formula	symmetry	system	method	E(compound) − E(competing-phase mixture) in BEEF-vdW [meV/atom]
Na3O(OH)	Pnma	compare: mixture	BEEF-vdW against the same mixture relaxed again	26